First-principles data

AgCuCl₂ (space group P4̄m2, no. 115) was studied in MS2, where its cell volume V (Z = 1) equals 90.49 Å³.
Within r2SCAN, Zr₄B₆Se (space group P6̄m2, no. 187) is found to have a cell volume V (11 atoms) of 130.3 Å³.
Ga₅InAs₂P₄ (space group P1, no. 1) was studied in PBEsol, where its cell volume V equals 260.4 Å³ and its number of atoms in the cell equals 12.
Within r2SCAN, Rh₆CaGe₃Sb (space group P6̄m2, no. 187) is found to have a cell volume V of 177.5 Å³ and a number of atoms in the cell of 11.
MnCdTe₂ (space group Cm, no. 8) was studied in PBEsol, where its cell volume V equals 253.7 Å³ and its number of formula units Z equals 2.
Within r2SCAN, antifluorite Li₂Se (space group Fm3̄m, no. 225) is found to have a cell volume V of 214.8 Å³ and a number of formula units Z of 4.
AlIn₂Sb₃ (space group I4̄m2, no. 119) was studied in r2SCAN, where its cell volume V equals 398.2 Å³ and its number of formula units Z equals 2.
CoIrZrMg (space group F4̄3m, no. 216) was studied in r2SCAN, where its cell volume V (Z = 4) equals 247.5 Å³ and its volume per atom equals 15.47 Å³.
Within r²SCAN+rVV10, HfSn₃SSe₇ (space group Cm, no. 8) is found to have a cell volume V (24 atoms) of 620.8 Å³ and a volume per atom of 25.87 Å³.
Within HSE06, PtIrTi₄ (space group P4/mmm, no. 123) is found to have a cell volume V (6 atoms) of 92.48 Å³.
Hg₅Rh₂As₄ (space group P4/mnc, no. 128) was studied in r²SCAN+rVV10, where its cell volume V (Z = 2) equals 459.4 Å³ and its volume per atom equals 20.88 Å³.
Within PET-OMat-S (machine-learned potential), ordered Al₀.₅In₀.₅Pt (space group Pmm2, no. 25) is found to have a cell volume V (4 atoms) of 75.74 Å³.
Within PBE, H₂PbNi₂As₂O₁₀ (space group C2/m, no. 12) (remark: not the ground state) is found to have a cell volume V (34 atoms) of 393.6 Å³.
C₄N₅S₃ (space group P1̄, no. 2) was studied in rVV10, where its cell volume V (Z = 2) equals 325.2 Å³.
Within r2SCAN, Zn₅S₂Se₂Te (space group R3m, no. 160) is found to have a cell volume V (hexagonal axes) of 559.8 Å³ and a number of atoms in the cell of 30.
Within MACE-MPA-0 (machine-learned potential), Co₂Mn₂Y (space group I4/mmm, no. 139) is found to have a cell volume V (10 atoms) of 155.4 Å³.
PtNi₃ (space group Pmmn, no. 59) was studied in r2SCAN, where its cell volume V (8 atoms) equals 95.12 Å³ and its volume per atom equals 11.89 Å³.
ZrSc₂BaO₆ (space group P2₁/c, no. 14) was studied in PBEsol, where its cell volume V (Z = 2) equals 302.9 Å³.
Within vdW-DF-cx, C (space group Fd-3m) is found to have a cell volume V of 45.42 Å³ and a number of atoms in the cell of 8.
Li4SrBi2 (space group R-3m) was studied in LDA, where its cell volume V (hexagonal axes) equals 481.1 Å³ and its number of formula units Z equals 3.
CdPt₂CaSr (space group Imm2, no. 44) was studied in HSE06, where its cell volume V equals 238.6 Å³ and its number of atoms in the cell equals 10.
In2Sb2Se3Te3 (space group Imm2) was studied in PET-OMat-S (machine-learned potential), where its cell volume V equals 585.8 Å³, its number of formula units Z equals 2 and its volume per atom equals 29.29 Å³.
Sc₂Ca₃O₆ (space group I4/mmm, no. 139) was studied in PBEsol, where its cell volume V (Z = 2) equals 298.5 Å³.
Within r2SCAN, In₃ZnCo₂Sc₃ (space group P6̄, no. 174) is found to have a cell volume V (9 atoms) of 164.3 Å³.
Zn8S2Se3Te3 (space group Pmm2) was studied in SevenNet-0 (machine-learned potential), where its cell volume V equals 351.8 Å³ and its number of atoms in the cell equals 16.
GaAl₃Pt₄Mg₂ (space group Pmm2, no. 25) was studied in PBEsol, where its cell volume V equals 165.1 Å³ and its number of formula units Z equals 1.
MnO₂ (space group P3̄m1, no. 164) was studied in PBE, where its cell volume V (12 atoms) equals 113.0 Å³.
Within r2SCAN, PbSnS₂ (space group P4/mmm, no. 123) is found to have a cell volume V of 102.6 Å³ and a number of atoms in the cell of 4.
Within MACE-MPA-0 (machine-learned potential), Mo2Ru5Co (space group Amm2) is found to have a cell volume V of 223.7 Å³ and a number of atoms in the cell of 16.
Zr₂WHfSi₄ (space group Pm, no. 6) was studied in PBE, where its cell volume V (8 atoms) equals 133.0 Å³.
Within r2SCAN, Ag3TaF8 (space group C2/c) is found to have a cell volume V of 656.6 Å³ and a number of atoms in the cell of 48.
Within r²SCAN+U, WCrMnO₆ (space group P1̄, no. 2) is found to have a cell volume V of 189.9 Å³ and a number of formula units Z of 2.